FeNi5Pt in Imm2, #44 | r2SCAN meta-GGA (remark: another spin order may be lower) | total spin moment per formula unit: 6.89 μB
Ca2Ge3Zn in Fddd, #70 | r2SCAN meta-GGA | total magnetic moment: 0.00 μB/formula unit
D03 Fe3Ga in Fm-3m, #225 | v2-sregTM | magnetic moment: 6.30 μB/formula unit
Ag3O4S in P-3m1, #164 | r2SCAN meta-GGA | net magnetic moment: 0.00 μB/formula unit